Calculated properties

r2SCAN meta-GGA predicts that Mn5S6 in P-31c has an E_above_hull of 43 meV/atom, an energy of cohesion of 4.06 eV per atom, a density of states at the Fermi energy of 0.29 per eV per atom, a bare linear specific-heat coefficient γ_b of 7.6 mJ/(mol K²) and a volumetric mass density of 3.99 g cm⁻³.
r²SCAN+rVV10, harmonic, at constant volume predicts that TiNb3Te3I5 in R3m has a C_V(298 K) from r2SCAN harmonic phonons of 287 J/(mol K).
r2SCAN meta-GGA predicts that Nb2Co4Zn3 in C2/m has an E_above_hull of 55 meV/atom, an energy of cohesion of 4.14 eV per atom, a density of states at the Fermi energy of 0.33 per eV per atom, a bare linear specific-heat coefficient γ_b of 6.93 mJ/(mol K²) and a volumetric mass density of 8.64 g cm⁻³.
PBEsol+DMFT predicts that Nb4W5 in I4/mmm has a Sommerfeld coefficient γ of 12.258 mJ/(mol K²).